Computed values

r²SCAN gives Y₂RhSe (Cmcm) an E_f of -1.44 eV atom⁻¹.
r²SCAN predicts that Mn2Cu3Ge (P63/mmc) has an average volume per atom of 13.4 Å3/atom.
EAM (force field) gives Ti₄Fe (I4/m) (under biaxial strain of +1.6% in the (001) plane, other dimensions fixed) a frequency of the lowest Γ-point optical mode (negative values denote imaginary frequencies) of 130.8 cm^-1.
DFT-LDA gives Y₂Co₅As₂ (P4/mmm) (constrained to the Y₂Co₅P₂ lattice) an average DOS within approximately ±0.2 eV of the Fermi level of 0.761 states/eV per atom and a largest local spin magnetic moment μ_spin of 0.000 μ_B.